Calculated properties

Compound  Symmetry  Functional  Remark  Result
Rb3Na2Os2O11  P1  r2SCAN  the magnetic order is undecided  magnetic moment 1.00 μB/formula unit
rubidium orthovanadate  I-42m  r2SCAN  -  net magnetic moment 0.00 μB per formula unit